rhombohedral Th3N4 [R-3m, #166]; BLYP; volume of the unit cell (hexagonal axes, Z = 3) 374.0 Å³; volume per atom 17.81 Å³
spinel Al2ZnSe4; DFT-PBE; volume of the unit cell (56 atoms) 1223 Å³
orthorhombic Pt2NiPbO6 [Cmmm, #65]; MACE-MPA-0 (machine-learned potential); volume of the unit cell 250.6 Å³; number of formula units Z 2; volume per atom 12.53 Å³
cubic PdSr [Pm-3m, #221]; DFT-r2SCAN; volume of the unit cell 50.86 Å³; number of formula units Z 1
trigonal Y3Sb2S [P-3m1, #164]; DFT-r2SCAN; volume of the unit cell (6 atoms) 161.1 Å³
monoclinic Cu2K2GeS4 [P2/c, #13]; r2SCAN+rVV10; volume of the unit cell 378.2 Å³; number of formula units Z 2
SrP [P-62m]; r2SCAN+rVV10; volume of the unit cell 337.7 Å³; number of formula units Z 6
CuAu-type GaInAs2; DFT-PBEsol; volume of the unit cell 101.6 Å³; number of formula units Z 1; volume per atom 25.39 Å³
trigonal ordered GaP0.25As0.75 [P3m1, #156]; GFN1-xTB (tight binding); volume of the unit cell (8 atoms) 188.7 Å³
orthorhombic SbF3 [Ama2, #40]; BEEF-vdW; volume of the unit cell (16 atoms) 290.2 Å³
tetragonal HfSbTe [P4/nmm, #129]; r2SCAN+D4; volume of the unit cell (6 atoms) 149.2 Å³
trigonal Ga4Si2As2TeSe3 [P3m1, #156]; vdW-DF3-opt2; volume of the unit cell 299.9 Å³; number of atoms in the cell 12; volume per atom 24.99 Å³
orthorhombic GaInB2As4 [Amm2, #38]; r2SCAN+SOC; volume of the unit cell 307.1 Å³; number of atoms in the cell 16
cubic Al3Cu12Ge [Im-3m, #229]; DFT-PBEsol; volume of the unit cell (32 atoms) 385.4 Å³
V3S [I-42m]; PET-OMAD-S (machine-learned potential); volume of the unit cell (Z = 8) 389.9 Å³
trigonal CuAgIrRu [P3m1, #156]; DFT-PBEsol; volume of the unit cell (4 atoms) 55.91 Å³
tetragonal PtPd8 [I4/mmm, #139]; DFT-r2SCAN; volume of the unit cell 269.8 Å³; number of atoms in the cell 18; volume per atom 14.99 Å³
orthorhombic UAgRbS3 [Cmcm, #63]; r2SCAN+rVV10; volume of the unit cell 616.8 Å³; number of atoms in the cell 24
rhombohedral AlBP2 [R3m, #160]; DFT-r2SCAN; volume of the unit cell (hexagonal axes, 12 atoms) 192.0 Å³
tetragonal FeK2F4 [I4/mmm, #139]; DFT-HSE06; volume of the unit cell 227.9 Å³; number of atoms in the cell 14; volume per atom 16.28 Å³
Ga2NAs [P3m1]; MACE-MPA-0 (machine-learned potential); volume of the unit cell (Z = 1) 69.26 Å³
cubic Ru3TiB [Pm-3m, #221]; SevenNet-0 (machine-learned potential); volume of the unit cell (5 atoms) 67.38 Å³; volume per atom 13.48 Å³
tetragonal ZnLa3N3 [P4/mmm, #123]; r2SCAN+SOC; volume of the unit cell (Z = 1) 127.1 Å³
tetragonal NiFeMn2 [P4/mmm, #123]; DFT-PBEsol; volume of the unit cell 44.93 Å³; number of atoms in the cell 4